pseudobrookite-type aluminum titanate, H_i center, defect formation energy minimized over growth conditions
functional: r2SCAN with HSE06 band edges
formation energy (charge +1, Fermi level at VBM): -2.03 eV
formation energy (charge 0, Fermi level at VBM): 1.82 eV
formation energy (charge -1, Fermi level at VBM): 5.93 eV

ThPo2 (P-3m1)
functional: HSE06+D3
average volume per atom: 39 Å^3/atom